Simulation summary

At the HSE06 with spin–orbit coupling level, Ag2MgSnSe4 (I-42m) shows an intrinsic σ/τ along the a axis at 600 K of 0.00030 ×10¹⁸ per Ω m s, an intrinsic σ/τ along the a axis at 900 K of 0.014 ×10¹⁸ per Ω m s, an intrinsic c-axis conductivity normalised by the relaxation time τ at 600 K of 0.00025 ×10¹⁸ per Ω m s and an intrinsic c-axis conductivity normalised by the relaxation time τ at 900 K of 0.012 ×10¹⁸ per Ω m s.
According to r2SCAN with spin–orbit coupling, Ba2SnTe3 (C2/c) has an intrinsic conductivity per unit relaxation time (σ/τ) at T = 900 K of 0.00025 ×10¹⁸ per Ω m s.
At the r2SCAN with spin–orbit coupling level, Sn₂BaS₃ (P2₁/m) shows an intrinsic conductivity per unit relaxation time (σ/τ) at T = 900 K of 0.00045 ×10¹⁸ per Ω m s.
According to HSE06 with spin–orbit coupling, Cu₂YLaO₂Te₂ (P4mm) has an intrinsic conductivity per unit relaxation time (σ/τ) at T = 900 K of 9e-05 ×10¹⁸ per Ω m s.